First-principles data

Hf$_{4}$AlSnC$_{2}$ [P$\bar{6}$m2, no. 187] by DFT (r2SCAN) => Hf 5d PDOS at E$_{F}$ (states/eV/Hf atom) 0.45, Al 3p PDOS at E$_{F}$ (states/eV/Al atom) 0.16, Sn 5s PDOS at E$_{F}$ (states/eV/Sn atom) 0.023, Sn 5p PDOS at E$_{F}$ (states/eV/Sn atom) 0.21, C 2p PDOS at E$_{F}$ (states/eV/C atom) 0.043
BaV$_{2}$SbO$_{8}$ [P$\bar{3}$, no. 147] by r2SCAN+U => d(log moment)/d(log volume) 1.66, bulk modulus of elasticity 27.8 GPa
Zr3Si [I4/mmm] by DFT (r2SCAN) => Zr 4d PDOS at E$_{F}$ (states/eV/Zr atom) 0.90, Si 3p PDOS at E$_{F}$ (states/eV/Si atom) 0.27
TiMo$_{6}$ [Fmmm, no. 69], (001) surface plane, 15.4 Å thin film by DFT-LDA => density of states within about 0.2 eV of the Fermi energy 0.807 states/eV per atom
neodymium borate [P$\bar{1}$, no. 2] by DFT (r2SCAN) => VB1–VB2 splitting 0.08 eV
Cs$_{2}$TmLuO$_{4}$ [P$\bar{3}$m1, no. 164] by DFT (r2SCAN) => in-plane (ab) electron effective mass 0.38 mₑ, conduction-band effective mass along c 0.82 mₑ
RbSr$_{2}$GdSn$_{12}$O$_{16}$ [P3, no. 143] by DFT (r2SCAN) => bulk modulus K 32 GPa
C14H26AuF6N10Ni2O4P [P-1] by r2SCAN+rVV10 => modulus of the Ni atomic spin moment with SO coupling 1.60 μ_B
ZrTaAl$_{4}$ [F$\bar{4}$3m, no. 216] by DFT (r2SCAN) => zz component of the Zr electric-field-gradient tensor in its principal axis system 0.00 ×10²¹ V/m², zz component of the Ta electric-field-gradient tensor in its principal axis system 0.00 ×10²¹ V/m², zz component of the Al electric-field-gradient tensor in its principal axis system 0.28 ×10²¹ V/m², η$_{Q}$(Al) 0.00, size of the Al NMR quadrupolar coupling C$_{Q}$ 0.977 MHz, highest nuclear quadrupole resonance frequency of aluminum 0.293 MHz
Li$_{4}$Ga$_{3}$Si$_{3}$O$_{12}$Br sodalite by DFT (r2SCAN) => mean force-constant self-term for Li 55 N/m, mean force-constant self-term for Ga 411 N/m, mean force-constant self-term for Si 753 N/m, mean force-constant self-term for O 329 N/m, mean force-constant self-term for Br 32 N/m
TiTa$_{4}$W$_{3}$ [Pmmm, no. 47] by DFT (r2SCAN) => reflectance (λ = 450 nm) 47 %, reflectance (λ = 550 nm) 48 %, reflectance (λ = 633 nm) 52 %, reflectance (λ = 650 nm) 54 %
WTc [P4$_{2}$/mmc, no. 131], (221) surface plane by DFT (r2SCAN) => surface energy 3.23 J/m^2
Ga$_{3}$Pt$_{2}$ [P$\bar{3}$m1, no. 164] by PET-MAD-S 1.6 (machine-learned potential) (remark: without LO-TO splitting) => highest phonon wavenumber at q = 0 (without LO–TO splitting) 213 cm-1
KAmBr$_{3}$ [Cmcm, no. 63] by r2SCAN+rVV10 => average electron effective mass 0.56 mₑ
Hf$_{2}$VC [P6$_{3}$/mmc, no. 194] by PET-OMat-S (machine-learned potential) => lowest ω$_{opt}$(Γ) (< 0 if imaginary) 35.69 cm-1
RhTe(10$\bar{1}$1) on top of MgCN$_{2}$(11$\bar{2}$0) by r2SCAN+rVV10 (remark: this method failed a lab check: work of separation) => work of separation 0.28 J/m^2
Mg$_{3}$Ta$_{6}$O$_{11}$ [P$\bar{3}$m1, no. 164], hole transport by r2SCAN+SOC (remark: The undoped crystal's own electrons and holes change the coefficient by 10 μV/K or more up to 10¹⁹ per cm³ at 600 K and up to 10²⁰ at 900 K, and the second set's often at heavier doping and lower temperature too. Those values, of which some even have their sign reversed, hang on the gap, and on giving electrons and holes the same relaxation time. r2SCAN usually makes a gap too narrow. HSE06 gives these bands a gap of 1.17 eV) => thermoelectric power at 600 K and a carrier density of 1e+18 cm⁻³ 33 μV/K, thermoelectric power at 600 K and a carrier density of 1e+19 cm⁻³ 397 μV/K, thermoelectric power at 600 K and a carrier density of 1e+20 cm⁻³ 265 μV/K, thermoelectric power at 600 K and a carrier density of 1e+21 cm⁻³ 108 μV/K
LaInGaSn [Pmmm, no. 47] by DFT (r2SCAN) => La 5d PDOS at E$_{F}$ (states/eV/La atom) 0.47, La 4f PDOS at E$_{F}$ (states/eV/La atom) 0.13, In 5s PDOS at E$_{F}$ (states/eV/In atom) 0.067, In 5p PDOS at E$_{F}$ (states/eV/In atom) 0.31, Ga 4s PDOS at E$_{F}$ (states/eV/Ga atom) 0.089, Ga 4p PDOS at E$_{F}$ (states/eV/Ga atom) 0.28
SrMg5Y4 [P4/mmm], neutral Mg vacancy (site 1 of 3), 40-atom cell by DFT (r2SCAN) => mean radial displacement of the defect's first coordination shell (positive outward) -0.022 angstrom, largest atomic shift in the host crystal 0.101 angstrom
sulvanite Cu$_{3}$NbTe$_{4}$, (100) surface plane, top layer half a layer of Cu, then 2 Te, from the bulk band edges by r2SCAN+rVV10 => valence band maximum below the vacuum level 4.54 eV
Tb$_{4}$Fe$_{3}$B$_{6}$ [C2/m, no. 12] by DFT (r2SCAN) (remark: 4f moments left out) => d(log moment)/d(log volume) 1.49, bulk modulus of elasticity 98.4 GPa
ScTlSnBr$_{6}$ [P312, no. 149], uniaxial [1$\bar{1}$00] strain of +0.75% by DFT (r2SCAN) => computed E$_{gap}$ 2.72 eV
NaMn$_{3}$(CO$_{3}$)$_{4}$ [R32, no. 155] by hybrid DFT (HSE06) => computed E$_{g}$ (one spin channel) 6.21 eV
Cs2Ce2Se5 [Cmce] by r2SCAN+rVV10 shifted to the HSE06 gap => static index of refraction (electronic only) 3.08, high-frequency dielectric constant 9.46, refractive index at a wavelength of 589 nm 2.69, long-wavelength birefringence 0.808, birefringence at 589 nm 0.268, absorption threshold for vertical transitions at α = 1 μm⁻¹ 1.15 eV